Calculated properties

| crystal | symmetry | case | theory | remark | result | measured |
|---|---|---|---|---|---|---|
| cubic YMg(110) grown on tetragonal Si3Ge(112) [diamond structure (110)] | - | - | r2SCAN+rVV10 | - | shortest distance across 2.73 Å; interface dipole -1.03 eV | - |
| Ti5Ge3C | No. 193 | - | DFT (r2SCAN) | - | resistivity times mean free path along worst axis 24.6 ×10⁻¹⁶ Ω m² | - |
| Ca2Bi2O2Se3 | No. 12 | - | DFT (r2SCAN) | has imaginary modes | most imaginary phonon frequency -25 cm-1; highest phonon frequency 558 cm-1; highest longitudinal phonon frequency at gamma 557 cm-1 | - |
| Th6Mn23-type Yb6Fe23 | No. 225 | - | DFT (r2SCAN) | - | computed band gap 0.0 eV | - |
| CdMgSSe | No. 115 | - | DFT (r2SCAN) | without LO-TO splitting | highest zone-center phonon frequency 353 cm-1 | - |
| Ba3Cu2O4F2 | No. 139 | for T = 300 K | DFT (r2SCAN) | - | frequency below which heat is carried (50%) 77 cm-1; frequency below which heat is carried (90%) 284 cm-1 | - |
| Ag2CoCr2S6 | No. 12 | for T = 300 K | DFT (r2SCAN) | - | frequency below which heat is carried (50%) 72 cm-1; frequency below which heat is carried (90%) 159 cm-1 | - |
| SnTeS | P21/c | - | DD-r2SCANH with spin-orbit coupling | - | computed band gap 1.8 eV | - |
| cubic Si(100)/tetragonal AcOBr(001) interface | - | - | r2SCAN+rVV10 with HSE06 band edges | - | valence offset (film less substrate) 2.72 eV; conduction offset (film less substrate) -1.34 eV | - |
| Cs3Ba2CeO6 | No. 12 | - | DFT (r2SCAN) | - | electrons per atom (filled shells, Cs 5p) 5.9; band centre from the Fermi level (filled shells, Cs 5p) -7.81 eV; electrons per atom (filled shells, Ba 5p) 5.9; band centre from the Fermi level (filled shells, Ba 5p) -10.61 eV; electrons per atom (filled shells, Ce 5d) 1.6; band centre from the Fermi level (filled shells, Ce 5d) -1.59 eV | - |
| HfSnSb | No. 129 | - | DFT (r2SCAN) | metallic, and in good metals electrons carry most of the heat | bulk over shear modulus 1.77; longitudinal sound speed 4.15 km/s; transverse sound speed 2.35 km/s; mean sound speed 2.62 km/s; Debye temperature 272 K; minimum lattice thermal conductivity 0.60 W/(m K) | - |
| BaPuO2 | No. 166 | - | r2SCAN+U | - | interband ε2 (0.5 eV) 26; interband ε2 (0.75 eV) 18; interband ε2 (1 eV) 13; interband ε2 (1.25 eV) 9.9; interband ε2 (1.5 eV) 8.9; interband ε2 (2 eV) 4.2 | - |
| hexagonal-diamond Ge | P63/mmc | (10-11) surface, ending in Ge over Ge and Ge | DFT (r2SCAN) | - | surface energy 1.3 J/m2 | Ge (Fd-3m): surface energy = 1.06 J/m² ({111} implied) |
| C22H10F8 | No. 14 | - | r2SCAN+rVV10 | - | electrons per atom (filled shells, C 2p) 2.6; band centre from the valence band top (filled shells, C 2p) -5.07 eV; electrons per atom (filled shells, H 1s) 0.7; band centre from the valence band top (filled shells, H 1s) -5.70 eV; electrons per atom (filled shells, F 2p) 5.1; band centre from the valence band top (filled shells, F 2p) -6.61 eV | - |
| TcAg2Zn | Fm-3m | - | DFT (r2SCAN) | - | largest atomic moment 2.46 μB; magnetisation 0.48 T; size of the spin polarisation at Fermi level 1 %; lead of parallel spins over the best other order 126 meV per magnetic atom | - |
| CaY2S4 | Pnma | Ca on Y's site, site 4c at 0.39 0.25 0.92, in the growth that favours it most | r2SCAN with HSE06 band edges | further charges may be stable | formation energy with Fermi level in mid gap 0.41 eV | - |